r2SCAN+rVV10 run on Cl₂Hg₂Mg (space group P-3m1) finished: ΔE_f = -1.27 eV/atom